With r2SCAN+rVV10, we obtain for lithium scandium bromide in C2 a volume of the conventional unit cell (20 atoms) of 484.6 Å³.
With rev-vdW-DF2, we obtain for α-quartz silica a volume of the conventional unit cell of 109.9 Å³ and a number of atoms in the cell of 9.
Calculations on ScLaC2 in Pbam with r2SCAN+rVV10 yield a volume of the conventional unit cell of 265.6 Å³ and a number of atoms in the cell of 16.
With r²SCAN, we obtain for 14H-SiC in P3m1 a volume of the conventional unit cell (28 atoms) of 289.1 Å³.
With r²SCAN, we obtain for Ru2TaHf in Fm-3m a volume of the conventional unit cell (Z = 4) of 259.7 Å³.
With SevenNet-l3i5 (machine-learned potential), we obtain for Sc2Pb2Te5 in Cm a volume of the conventional unit cell (Z = 2) of 605.9 Å³.
Calculations on IrBa2C2 in Pnma with GGA-PBE yield a volume of the conventional unit cell (Z = 4) of 464.0 Å³.
With GGA-PBEsol, we obtain for Zr3S in P6322 a volume of the conventional unit cell of 168.6 Å³, a number of formula units Z of 2 and a volume per atom of 21.07 Å³.
With GGA-PBE, we obtain for LaCr9Si4 in I4/mcm a volume of the conventional unit cell (56 atoms) of 767.2 Å³.
Calculations on Cd5S3Te2 in R3m with r²SCAN yield a volume of the conventional unit cell (hexagonal axes) of 872.5 Å³, a number of atoms in the cell of 30 and a volume per atom of 29.08 Å³.
Calculations on Rh2AgAuP4O16 in C2/m with GGA-PBEsol (remark: doubtful) yield a volume of the conventional unit cell of 574.8 Å³ and a number of atoms in the cell of 48.
Calculations on AuZn2Ag in P4/mmm with PET-MAD-S 1.6 (machine-learned potential) yield a volume of the conventional unit cell of 62.56 Å³ and a number of formula units Z of 1.
With PBEsol+SOC, we obtain for hafnium in Im-3m a volume of the conventional unit cell of 42.18 Å³ and a number of atoms in the cell of 2.
With GGA-PBEsol, we obtain for iridium monoboride in Cmcm a volume of the conventional unit cell of 82.03 Å³ and a number of atoms in the cell of 8.
Calculations on InBP2 in P-4m2 with MACE-MPA-0 (machine-learned potential) yield a volume of the conventional unit cell of 71.98 Å³ and a number of atoms in the cell of 4.
With GGA-PBEsol, we obtain for Cd4HgS3Se2 in Imm2 a volume of the conventional unit cell of 525.6 Å³ and a number of atoms in the cell of 20.
With r²SCAN, we obtain for Ge2Ta9S6 in P-62m a volume of the conventional unit cell (17 atoms) of 307.5 Å³.
Calculations on In2CdCu2Se5 in Cm with r2SCAN+rVV10 yield a volume of the conventional unit cell (20 atoms) of 500.4 Å³.
With PET-MAD-S 1.6 (machine-learned potential), we obtain for Zn3CdS4 in P3m1 a volume of the conventional unit cell of 167.5 Å³ and a number of atoms in the cell of 8.
With r²SCAN, we obtain for pyrochlore lutetium stannate a volume of the conventional unit cell of 1093 Å³ and a number of formula units Z of 8.
Calculations on SnNiMg4 in Immm with r²SCAN yield a volume of the conventional unit cell (24 atoms) of 487.2 Å³.
With GGA-PBEsol, we obtain for thallium indium diselenide in R3m a volume of the conventional unit cell (hexagonal axes, Z = 3) of 314.1 Å³.
With r2SCAN+rVV10, we obtain for Li3MnCN3 in P4/nmm a volume of the conventional unit cell (Z = 2) of 172.3 Å³ and a volume per atom of 10.77 Å³.
Calculations on Al2CuRu in P4/mmm with DFT-LDA yield a volume of the conventional unit cell (4 atoms) of 50.72 Å³.